First-principles data

Formula	Symmetry	Case	Theory	Result	measured
ferroelectric LiNbO3	R3c	-	PET-OMAD-S (machine-learned potential)	lowest optical-branch frequency at the BZ center (negative for an imaginary mode) 155.0 cm⁻¹; orientation-averaged linear thermal expansion coefficient αL(300 K) 11.02 ppm/K; mean Gruneisen parameter ⟨γ⟩ (300 K) 1.208; heat capacity at constant pressure (300 K) 97.00 J/(mol K); S at 298.15 K 88.85 J/(mol K)	linear thermal expansion coefficient = 10 10⁻⁶/K (273 to 673 K, mean linear coefficient), heat capacity = 96 J/(mol K), standard entropy = 85.4 J/(mol K) (hexagonal, 298 K)
half-Heusler titanium cobalt antimonide (TiCoSb)	-	-	GGA-PBEsol	lowest optical-branch frequency at the BZ center (negative for an imaginary mode) 238.3 cm⁻¹; orientation-averaged linear thermal expansion coefficient αL(300 K) 7.689 ppm/K; mean Gruneisen parameter ⟨γ⟩ (300 K) 1.574; heat capacity at constant pressure (300 K) 68.97 J/(mol K); S at 298.15 K 81.84 J/(mol K)	-
Al₃PN₂	I4̄m2	-	PET-OMAD-S (machine-learned potential)	lowest optical-branch frequency at the BZ center (negative for an imaginary mode) 179.4 cm⁻¹; orientation-averaged linear thermal expansion coefficient αL(300 K) 2.707 ppm/K; mean Gruneisen parameter ⟨γ⟩ (300 K) 0.520; heat capacity at constant pressure (300 K) 107.22 J/(mol K); S at 298.15 K 89.58 J/(mol K)	-
cubic perovskite barium stannate (BaSnO3)	-	under 20 GPa	GGA-PBE	lowest optical-branch frequency at the BZ center (negative for an imaginary mode) 151.1 cm⁻¹; orientation-averaged linear thermal expansion coefficient αL(300 K) 4.903 ppm/K; mean Gruneisen parameter ⟨γ⟩ (300 K) 1.322; heat capacity at constant pressure (300 K) 100.65 J/(mol K); S at 298.15 K 114.95 J/(mol K)	BaSnO3 (cubic, Pm-3m) at ambient pressure: linear thermal expansion coefficient = 9.3 10⁻⁶/K (ceramic, 300 to 1773 K, about 95% dense, dilatometry)
MgHg₂Te₃	I4̄m2	-	GGA-PBEsol	lowest optical-branch frequency at the BZ center (negative for an imaginary mode) 21.27 cm⁻¹; orientation-averaged linear thermal expansion coefficient αL(300 K) 4.549 ppm/K; mean Gruneisen parameter ⟨γ⟩ (300 K) 0.460; heat capacity at constant pressure (300 K) 145.26 J/(mol K); S at 298.15 K 291.30 J/(mol K)	-
2H-CuInO2	P63/mmc	-	GGA-PBEsol	lowest optical-branch frequency at the BZ center (negative for an imaginary mode) 36.91 cm⁻¹; orientation-averaged linear thermal expansion coefficient αL(300 K) 3.704 ppm/K; linear thermal expansivity normal to the c-axis at room temperature 4.519 ppm/K; linear thermal expansion coefficient parallel to the c axis at room temperature 2.075 ppm/K; mean Gruneisen parameter ⟨γ⟩ (300 K) 0.572; heat capacity at constant pressure (300 K) 80.88 J/(mol K)	-
SnSiGe2	P-4m2	-	GGA-PBEsol	lowest optical-branch frequency at the BZ center (negative for an imaginary mode) 65.62 cm⁻¹; orientation-averaged linear thermal expansion coefficient αL(300 K) 5.121 ppm/K; linear thermal expansivity normal to the c-axis at room temperature 4.868 ppm/K; linear thermal expansion coefficient parallel to the c axis at room temperature 5.628 ppm/K; mean Gruneisen parameter ⟨γ⟩ (300 K) 0.644; heat capacity at constant pressure (300 K) 91.40 J/(mol K)	-
InAl3Sb4	P-43m	-	GGA-PBEsol	lowest optical-branch frequency at the BZ center (negative for an imaginary mode) 46.36 cm⁻¹; orientation-averaged linear thermal expansion coefficient αL(300 K) 4.281 ppm/K; mean Gruneisen parameter ⟨γ⟩ (300 K) 0.520; heat capacity at constant pressure (300 K) 185.68 J/(mol K); S at 298.15 K 288.16 J/(mol K)	-
MgZnTe₂	P3m1	-	PET-OMAD-S (machine-learned potential)	lowest optical-branch frequency at the BZ center (negative for an imaginary mode) 36.76 cm⁻¹; orientation-averaged linear thermal expansion coefficient αL(300 K) 4.169 ppm/K; linear thermal expansivity normal to the c-axis at room temperature 14.06 ppm/K; linear thermal expansion coefficient parallel to the c axis at room temperature -15.61 ppm/K; mean Gruneisen parameter ⟨γ⟩ (300 K) 0.396; heat capacity at constant pressure (300 K) 95.12 J/(mol K)	-
InGaAlAs₃	Imm2	-	GGA-PBEsol	lowest optical-branch frequency at the BZ center (negative for an imaginary mode) 56.27 cm⁻¹; orientation-averaged linear thermal expansion coefficient αL(300 K) 4.447 ppm/K; mean Gruneisen parameter ⟨γ⟩ (300 K) 0.556; heat capacity at constant pressure (300 K) 138.72 J/(mol K); S at 298.15 K 202.14 J/(mol K)	-
rutile germania (GeO2)	-	under 8 GPa	PET-OMAD-S (machine-learned potential)	lowest optical-branch frequency at the BZ center (negative for an imaginary mode) 95.79 cm⁻¹; orientation-averaged linear thermal expansion coefficient αL(300 K) 4.097 ppm/K; linear thermal expansivity normal to the c-axis at room temperature 5.589 ppm/K; linear thermal expansion coefficient parallel to the c axis at room temperature 1.113 ppm/K; mean Gruneisen parameter ⟨γ⟩ (300 K) 1.035; heat capacity at constant pressure (300 K) 51.06 J/(mol K)	GeO2 (crII, P42/mnm) at ambient pressure: heat capacity = 50.166 J/(mol K) (298.15 K); GeO2 (rutile, P42/mnm) at ambient pressure: linear thermal expansion coefficient = 6.1 10⁻⁶/K (in the basal plane, 298 K), linear thermal expansion coefficient = 1.7 10⁻⁶/K (along c, 298 K), Grüneisen parameter = 1.166 (293 K, thermal, from Hill average bulk modulus, ultrasonic pulse); GeO2 (tetragonal, P42/mnm) at ambient pressure: linear thermal expansion coefficient = 4.51 10⁻⁶/K (300 K, directional average)
scheelite-type NaO₄I	-	-	GGA-PBEsol	lowest optical-branch frequency at the BZ center (negative for an imaginary mode) 87.03 cm⁻¹; orientation-averaged linear thermal expansion coefficient αL(300 K) 36.13 ppm/K; mean Gruneisen parameter ⟨γ⟩ (300 K) 1.444; heat capacity at constant pressure (300 K) 123.54 J/(mol K); S at 298.15 K 149.16 J/(mol K)	linear thermal expansion coefficient = 38.17 10⁻⁶/K (scheelite, in the basal plane, 303 K, X-ray powder diffraction), standard entropy = 163 J/(mol K) (298 K)